Simulation summary

When a substitutional magnesium impurity at the aluminum site in rock-salt aluminum nitride (1 in 27) is calculated with SevenNet-l3i5 (machine-learned potential), the ΔE_sub is 1.08 eV. We ran MACE-MPA-0 (machine-learned potential) on a substitutional antimony impurity at the tellurium site (next to 1 Cd and 3 Mg) in CdMgTe2 (space group P3m1) (1 in 18) and found that its ΔE_sub is 1.40 eV. We ran DFT (r2SCAN) on Te substituting for P in YAlPAs (space group Pmm2) (1 in 8) and found that its ΔE_sub is 0.35 eV. We ran SevenNet-l3i5 (machine-learned potential) on a substitutional chromium impurity at the vanadium site in β-divanadium hydride (space group C2/m) (1 in 24) and found that its ΔE_sub is 0.07 eV. We ran MACE-MPA-0+D3(BJ) (machine-learned potential) on Nb substituting for Sn in Cs2SnBrI5 (space group I4mm) (1 in 4) and found that its ΔE_sub is -0.52 eV. When a substitutional tantalum impurity at the niobium site in C6Hf5Nb (space group P-3m1) (1 in 4) is calculated with PET-MAD-S 1.6 (machine-learned potential), the ΔE_sub is -0.18 eV. When Ge substituting for Al in AlBN2 (space group P3m1) (1 in 9) is calculated with DFT (LDA) (remark: doubtful: it includes the strain energy of another functional's geometry), the ΔE_sub is 5.02 eV. When substitutional antimony in germanium (Ge) (1 in 32) is calculated with DFT (PBE) (remark: doubtful: it includes the strain energy of another functional's geometry), the ΔE_sub is 0.77 eV. We ran DFT (LDA) on a substitutional indium impurity at the gallium site in AlAuGa (space group I-4m2) (under +4.5% of biaxial strain in the (001) plane, 1 in 8) (remark: doubtful: it includes the strain energy of another functional's geometry) and found that its ΔE_sub is 0.20 eV. We ran optB88-vdW on W substituting for Ta in TaNb4N5 (space group P-6m2) (1 in 4) (remark: doubtful: it includes the strain energy of another functional's geometry) and found that its ΔE_sub is 1.50 eV. We ran DFT (PBE) on a substitutional platinum impurity at the nickel site (site 1 of 2) in Al6BaHfNi4 (space group P6/mmm) (1 in 12) (remark: doubtful: it includes the strain energy of another functional's geometry) and found that its ΔE_sub is -1.05 eV. We ran DFT (LDA) on Cl substituting for Se (site 1 of 3) in nevskite (BiSe) (space group P-3m1) (1 in 18) (remark: doubtful: it includes the strain energy of another functional's geometry) and found that its ΔE_sub is -0.48 eV.